CoMn₂S₃ [No. 59] was studied in r2SCAN+rVV10, where its conventional cell volume (Z = 2) equals 212.6 Å³ and its volume per atom equals 17.72 Å³.